First-principles data

DFT (r2SCAN) predicts that AgPdF3 in P2_1/m has a conventional cell volume of 141.0 Å³, a number of formula units Z of 2 and a volume per atom of 14.10 Å³.
r2SCAN+D3(BJ) gives In2SnGeTe6 in P31m a cell volume V of 331.8 Å³ and a number of formula units Z of 1.
PET-MAD-S 1.6 (machine-learned potential) gives Ti2SiGe3 in C2 a cell volume (12 atoms) of 184.2 Å³ and a volume per atom of 15.35 Å³.
DFT (r2SCAN) predicts that CdAl4P4Te in R3m has a cell volume (hexagonal axes, 30 atoms) of 681.9 Å³.
DFT (r2SCAN) gives Zn(BF4)F in C2/c a volume of the conventional unit cell (Z = 4) of 334.3 Å³ and a volume per atom of 11.94 Å³.
PET-OMat-S (machine-learned potential) gives TiWCr2N2 in P4mm a unit cell volume of 63.47 Å³ and a number of atoms in the cell of 6.
DFT-PBEsol predicts that AgTi4 in I4/mmm has a conventional cell volume of 165.7 Å³ and a number of formula units Z of 2.
DFT-PBEsol predicts that Ba6Zn2GaIn3 in Immm has a cell volume of 824.3 Å³, a number of atoms in the cell of 24 and a volume per atom of 34.34 Å³.
DFT-PBE gives CsCl-type TiRu a unit cell volume of 29.22 Å³ and a number of formula units Z of 1.
vdW-DF3-opt2 predicts that NbIr in P4/mmm has a volume of the conventional unit cell (Z = 1) of 31.60 Å³.
MACE-MPA-0 (machine-learned potential) predicts that Ta5NbC3 in Cm has a volume of the unit cell (Z = 2) of 251.0 Å³ and a volume per atom of 13.94 Å³.
DFT-PBEsol predicts that Ga2Al2PBi3 in P3m1 has a unit cell volume of 228.5 Å³ and a number of formula units Z of 1.
r2SCAN+rVV10 predicts that Lu5Pd2Bi in I4/mcm has a unit cell volume (32 atoms) of 764.8 Å³.
DFT (r2SCAN) gives ZrIr2Pt in P4/mmm a unit cell volume of 62.65 Å³ and a number of atoms in the cell of 4.
PET-OMat-S (machine-learned potential) predicts that Nb11Cr in Cmmm has a cell volume (Z = 2) of 426.5 Å³.
DFT (r2SCAN) predicts that HfPt6Al in P4/mmm has a unit cell volume (8 atoms) of 123.3 Å³.